Computed values

formula, symmetry, theory, remark, paramagnetic DMFT electronic thermal conductivity at 600 K [W/mK]
CoRu3, P-6m2, r2SCAN+DMFT at 600 K with a fixed double counting, with mostly assumed scattering, 87.1